1. HfZrCo$_{2}$Zn [#5]: r2SCAN conventional cell volume 154.1 Å³, number of atoms in the cell 10